DFT results

Within GGA-PBE, ScAl3N4 (P-43m) is found to have a unit cell volume of 92.91 Å³ and a number of formula units Z of 1. Tl2TeI6 (P21/c) was studied in GGA-PBE, where its unit cell volume equals 801.0 Å³ and its number of atoms in the cell equals 18. NiCuP2 (P-3m1) was studied in HSE06 hybrid DFT, where its unit cell volume equals 53.35 Å³, its number of formula units Z equals 1 and its volume per atom equals 13.34 Å³. Si3Ge5 (P-43m) was studied in GFN1-xTB (tight binding), where its unit cell volume equals 187.3 Å³ and its number of formula units Z equals 1.